Computed values

TiTaWAl [P4mm], (110) surface, 11.5 Å film; MS-PBEl (remark: doubtful: it includes the strain energy of another functional's geometry); surface energy σ: 2.40 J/m²
MgSiAsP [I212121], Si vacancy, in the growth that favours it most; r2SCAN with HSE06 band edges (remark: further charges may be stable); formation energy in the -4 charge state with the Fermi level at the valence band maximum: 10.18 eV